VNb₅N₃ in Cm | r²SCAN | Nb–neighbour distance averaged over the 3 closest atoms: 2.154 Å | V–neighbour distance averaged over the 3 closest atoms: 2.057 Å